Simulation summary

Compound  Space group  Method  Result
PbSnS2  Pmc2_1, orthorhombic  vdW-DF-cx  unit cell volume 196.5 Å³; number of formula units Z 2; volume per atom 24.56 Å³
SbVO4  Cmmm, orthorhombic  CHGNet 0.3.0 (machine-learned potential)  unit cell volume (Z = 2) 139.0 Å³
realgar (As4S4)  P21/c  r2SCAN+rVV10  cell volume V 800.3 Å³; number of atoms in the cell 32
Sc2BC2  I4/mmm  r²SCAN  cell volume (10 atoms) 119.0 Å³
Mg2SrO3  P-3m1, trigonal  LDA  unit-cell volume (Z = 1) 67.46 Å³
CdZr2Mo  P4/mmm, tetragonal  PBEsol  unit-cell volume (Z = 1) 78.54 Å³; volume per atom 19.64 Å³
Ta5NiRu6  Immm, orthorhombic  r²SCAN  unit cell volume (Z = 2) 365.0 Å³
AgLuTe2  R3m, rhombohedral  HSE06  cell volume V (hexagonal axes, 12 atoms) 377.0 Å³
delta-diyttrium trisulfide  -  revPBE+D3  unit cell volume 687.3 Å³; number of atoms in the cell 30
PbCd2ZnSe4  Pm, monoclinic  r²SCAN  cell volume V (Z = 1) 235.0 Å³
Nb2MoGaC2  P63/mmc  r²SCAN  conventional cell volume 156.6 Å³; number of formula units Z 2
W2Ge  P-31m, trigonal  TM  unit-cell volume (9 atoms) 164.3 Å³